Calculated properties

We ran r2SCAN on CsPrS2 (space group R-3m) (at 1 GPa) and found that its largest atomic spin magnetic moment is 1.860 Bohr magnetons. We ran r2SCAN on LaLuS₃ (space group Cmcm) and found that its energy above the convex hull is 0.0 meV/atom, its atomization energy per atom is 5.87 eV/atom and its density is 5.76 g/cc. We ran r2SCAN with HSE06 band edges on Mn on Mg's site in diopside (CaMgSi2O6) (space group C2/c) and found that its number of unpaired spins in charge state +2 is 3, its number of unpaired spins in charge state +1 is 4 and its number of unpaired spins in charge state 0 is 5. When TaMnP (space group P21/m) is calculated with r2SCAN, the DOS at EF with SOC is 0.41 per eV per atom and the SOC-corrected cohesive energy is 5.46 eV/atom. When Ti₅Zn₄Ga (space group P4/mmm) is calculated with r2SCAN, the V/N is 15 Å³/atom. We ran r2SCAN on LaYAg₂ (space group P4/mmm) and found that its worst-axis ρ0λ is 15.0 ×10⁻¹⁶ Ω m². When LaPoI (space group Pmmn) is calculated with r2SCAN+rVV10 shifted to the HSE06 gap, the theoretical absorption edge offset above Eg is 0.42 eV, the optical absorption edge at 10 μm⁻¹ (direct transitions only) is 2.71 eV, the direct absorption coefficient at 589 nm is 0.00 per μm and the limiting efficiency of a 0.5-micrometre-thick solar cell based on the direct absorption spectrum is 9.9 %. We ran r2SCAN on HoWO4Br (space group P-1) and found that its average QTAIM atomic volume of Ho is 13.6 Å³, its average QTAIM atomic volume of W is 11.1 Å³, its average QTAIM atomic volume of O is 15.9 Å³ and its average QTAIM atomic volume of Br is 35.2 Å³.